DFT results

formula; symmetry; method; result
Ag1 As1 Sr2; No. 38; r²SCAN+rVV10; "states at the Fermi level per eV per atom of its element (Sr 4d) 0.082; states at the Fermi level per eV per atom of its element (Ag 4d) 0.005; states at the Fermi level per eV per atom of its element (As 4s) 0.001; states at the Fermi level per eV per atom of its element (As 4p) 0.064"
Ag1 Br5 Cs2 Rb1; No. 36; r²SCAN+rVV10; "states at the Fermi level per eV per atom of its element (Ag 4d) 0.28; states at the Fermi level per eV per atom of its element (Br 4p) 0.38"
La3 Ni2 Zn1; No. 14; r2SCAN; "states at the Fermi level per eV per atom of its element (La 5d) 0.89; states at the Fermi level per eV per atom of its element (La 4f) 0.10; states at the Fermi level per eV per atom of its element (Ni 3d) 0.30; states at the Fermi level per eV per atom of its element (Zn 3d) 0.011"
Nb1 P1 Si1; No. 139; r2SCAN; "states at the Fermi level per eV per atom of its element (Nb 4d) 0.79; states at the Fermi level per eV per atom of its element (Si 3p) 0.089; states at the Fermi level per eV per atom of its element (P 3p) 0.10"
CsCl-type TmTl; -; r2SCAN; "states at the Fermi level per eV per atom of its element (Tm 5d) 1.03; states at the Fermi level per eV per atom of its element (Tl 6s) 0.057; states at the Fermi level per eV per atom of its element (Tl 6p) 0.28"
Cd2 Cs3 F9 K1; No. 164; r2SCAN; "states at the Fermi level per eV per atom of its element (Cd 4d) 0.41; states at the Fermi level per eV per atom of its element (F 2p) 0.35"
NiAg3Al6; Pnnm; r2SCAN; "states at the Fermi level per eV per atom of its element (Ni 3d) 0.27; states at the Fermi level per eV per atom of its element (Ag 4d) 0.039; states at the Fermi level per eV per atom of its element (Al 3p) 0.21"
Ta5 Zn1; No. 123; r2SCAN; "states at the Fermi level per eV per atom of its element (Ta 5d) 0.87; states at the Fermi level per eV per atom of its element (Zn 3d) 0.024"
Mg2 Sn2 Zn1; No. 72; r2SCAN; "states at the Fermi level per eV per atom of its element (Zn 3d) 0.010; states at the Fermi level per eV per atom of its element (Sn 5s) 0.039; states at the Fermi level per eV per atom of its element (Sn 5p) 0.66"
Hf2 N1 Pt1; No. 63; r2SCAN; "states at the Fermi level per eV per atom of its element (Hf 5d) 0.77; states at the Fermi level per eV per atom of its element (Pt 5d) 0.36; states at the Fermi level per eV per atom of its element (N 2p) 0.10"
ZrRuRhZn; Pmmm; r2SCAN; "states at the Fermi level per eV per atom of its element (Zr 4d) 0.44; states at the Fermi level per eV per atom of its element (Ru 4d) 0.76; states at the Fermi level per eV per atom of its element (Rh 4d) 0.31; states at the Fermi level per eV per atom of its element (Zn 3d) 0.018"
Sr3Zn2Ga2; C2/m; r2SCAN; "states at the Fermi level per eV per atom of its element (Sr 4d) 0.74; states at the Fermi level per eV per atom of its element (Zn 3d) 0.007; states at the Fermi level per eV per atom of its element (Ga 4s) 0.027; states at the Fermi level per eV per atom of its element (Ga 4p) 0.60"
In1 Pt3; No. 139; r2SCAN; "states at the Fermi level per eV per atom of its element (Pt 5d) 0.82; states at the Fermi level per eV per atom of its element (In 5s) 0.015; states at the Fermi level per eV per atom of its element (In 5p) 0.12"
Au1 Ca2 Zn1; No. 38; r2SCAN; "states at the Fermi level per eV per atom of its element (Ca 3d) 0.58; states at the Fermi level per eV per atom of its element (Au 5d) 0.044; states at the Fermi level per eV per atom of its element (Zn 3d) 0.005"
In2 Pd8 Te1; No. 123; r2SCAN; "states at the Fermi level per eV per atom of its element (Pd 4d) 0.19; states at the Fermi level per eV per atom of its element (In 5s) 0.11; states at the Fermi level per eV per atom of its element (In 5p) 0.12; states at the Fermi level per eV per atom of its element (Te 5s) 0.020; states at the Fermi level per eV per atom of its element (Te 5p) 0.48"
α-tungsten diphosphide; -; r2SCAN; "states at the Fermi level per eV per atom of its element (W 5d) 0.45; states at the Fermi level per eV per atom of its element (P 3p) 0.10"
Mo2 Rh9 Zn1; No. 123; r2SCAN; "states at the Fermi level per eV per atom of its element (Mo 4d) 0.62; states at the Fermi level per eV per atom of its element (Rh 4d) 0.67; states at the Fermi level per eV per atom of its element (Zn 3d) 0.035"
As1 Au1 Te4; No. 12; r²SCAN+rVV10; "states at the Fermi level per eV per atom of its element (Au 5d) 0.18; states at the Fermi level per eV per atom of its element (As 4s) 0.075; states at the Fermi level per eV per atom of its element (As 4p) 0.22; states at the Fermi level per eV per atom of its element (Te 5s) 0.023; states at the Fermi level per eV per atom of its element (Te 5p) 0.52"
Ag8 Al3 La3; No. 12; r2SCAN; "states at the Fermi level per eV per atom of its element (La 5d) 1.12; states at the Fermi level per eV per atom of its element (La 4f) 0.10; states at the Fermi level per eV per atom of its element (Ag 4d) 0.065; states at the Fermi level per eV per atom of its element (Al 3p) 0.80"
Co3 Sc2 Si4; No. 64; r2SCAN; "states at the Fermi level per eV per atom of its element (Sc 3d) 0.47; states at the Fermi level per eV per atom of its element (Co 3d) 0.72; states at the Fermi level per eV per atom of its element (Si 3p) 0.21"
Au2 Ba1 Pt3; No. 191; r2SCAN; "states at the Fermi level per eV per atom of its element (Ba 5d) 0.082; states at the Fermi level per eV per atom of its element (Pt 5d) 0.85; states at the Fermi level per eV per atom of its element (Au 5d) 0.29"
Sn3Sb2Se6; P-3; r²SCAN+rVV10; "states at the Fermi level per eV per atom of its element (Sn 5s) 0.002; states at the Fermi level per eV per atom of its element (Sn 5p) 0.039; states at the Fermi level per eV per atom of its element (Sb 5s) 0.002; states at the Fermi level per eV per atom of its element (Sb 5p) 0.025; states at the Fermi level per eV per atom of its element (Se 4p) 0.007"
Zn3Ga4Al; R-3m; r2SCAN; "states at the Fermi level per eV per atom of its element (Zn 3d) 0.011; states at the Fermi level per eV per atom of its element (Ga 4s) 0.10; states at the Fermi level per eV per atom of its element (Ga 4p) 0.34; states at the Fermi level per eV per atom of its element (Al 3p) 0.22"
Cu2 Pd3 V1; No. 123; r2SCAN; "states at the Fermi level per eV per atom of its element (V 3d) 1.49; states at the Fermi level per eV per atom of its element (Pd 4d) 0.43; states at the Fermi level per eV per atom of its element (Cu 3d) 0.19"